First-principles data

Within r2SCAN, Cu3TaTe4 (Fmm2) is found to have a lattice thermal conductivity along a at 300 K by the Boltzmann equation in r2SCAN of 2.62 W/(m K), a lattice thermal conductivity along b at 300 K by the Boltzmann equation in r2SCAN of 2.74 W/(m K), a lattice thermal conductivity along c at 300 K by the Boltzmann equation in r2SCAN of 1.62 W/(m K), a free path beyond which half of the heat is carried at 300 K by the Boltzmann equation in r2SCAN of 52.4 nm, a mean lattice thermal conductivity with one isotope of each element at 300 K by the Boltzmann equation in r2SCAN of 2.34 W/(m K) and a share of the heat-carrying phonons' scattering that is by four-phonon collisions at 300 K by the Boltzmann equation in r2SCAN of 11.8 %.
Within r2SCAN, TlPt2S3 (P-3m1) is found to have a lattice thermal conductivity along a at 300 K by the Boltzmann equation in r2SCAN of 3.11 W/(m K), a lattice thermal conductivity along b at 300 K by the Boltzmann equation in r2SCAN of 3.11 W/(m K), a lattice thermal conductivity along c at 300 K by the Boltzmann equation in r2SCAN of 0.36 W/(m K), a free path beyond which half of the heat is carried at 300 K by the Boltzmann equation in r2SCAN of 18.0 nm, a mean lattice thermal conductivity with one isotope of each element at 300 K by the Boltzmann equation in r2SCAN of 2.23 W/(m K) and a share of the heat-carrying phonons' scattering that is by four-phonon collisions at 300 K by the Boltzmann equation in r2SCAN of 11.2 %.
Cd3ZnSe4 (P-43m) was studied in r2SCAN, where its lattice thermal conductivity along a at 300 K by the Boltzmann equation in r2SCAN equals 5.73 W/(m K), its lattice thermal conductivity along b at 300 K by the Boltzmann equation in r2SCAN equals 5.73 W/(m K), its lattice thermal conductivity along c at 300 K by the Boltzmann equation in r2SCAN equals 5.73 W/(m K), its free path beyond which half of the heat is carried at 300 K by the Boltzmann equation in r2SCAN equals 134.8 nm, its mean lattice thermal conductivity with one isotope of each element at 300 K by the Boltzmann equation in r2SCAN equals 5.81 W/(m K) and its share of the heat-carrying phonons' scattering that is by four-phonon collisions at 300 K by the Boltzmann equation in r2SCAN equals 24.3 %.